{"compound": "zinc-blende BP", "space_group": "F-43m", "method": "MACE-MPA-0 (machine-learned potential)", "cell volume V [Å³]": 92.87, "number of atoms in the cell": 8}
{"compound": "SnGeS2", "space_group": "Cm", "method": "TPSS", "cell volume V [Å³]": 181.3, "number of formula units Z": 2, "volume per atom [Å³]": 22.66}
{"compound": "Hf4Bi5Sb3", "space_group": "Fmm2, #42", "method": "r²SCAN", "cell volume V [Å³]": 1245, "number of formula units Z": 4, "volume per atom [Å³]": 25.93}
{"compound": "Sc5Au", "space_group": "C2/m, #12", "method": "PET-MAD-S 1.6 (machine-learned potential)", "cell volume V (Z = 2) [Å³]": 279.0}
{"compound": "Hf2SiO", "space_group": "R-3m, #166", "method": "LDA", "cell volume V (hexagonal axes, Z = 3) [Å³]": 174.3}
{"compound": "WHfS4", "space_group": "P-6m2, #187", "method": "rev-vdW-DF2", "cell volume V (6 atoms) [Å³]": 118.4, "volume per atom [Å³]": 19.73}
{"compound": "LiSrAl3N4", "space_group": "P-1", "method": "vdW-DF2", "cell volume V [Å³]": 436.0, "number of formula units Z": 4}
{"compound": "ordered GaSb0.5As0.5", "space_group": "I-42d, #122", "method": "HSE06+D3", "cell volume V [Å³]": 395.0, "number of atoms in the cell": 16}
{"compound": "Ni4ZnSb", "space_group": "C2/m, #12", "method": "r²SCAN", "cell volume V [Å³]": 148.4, "number of atoms in the cell": 12}
{"compound": "NiRu3Ga4", "space_group": "Pmmm, #47", "method": "r²SCAN", "cell volume V (8 atoms) [Å³]": 105.2, "volume per atom [Å³]": 13.15}
{"compound": "PdNiIn2Sn4", "space_group": "P-3m1, #164", "method": "vdW-DF-C09", "cell volume V [Å³]": 184.9, "number of formula units Z": 1}
{"compound": "Cu2Hg5Ti4Te6S2", "space_group": "P-3m1, #164", "method": "r²SCAN", "cell volume V (Z = 2) [Å³]": 925.3, "volume per atom [Å³]": 24.35}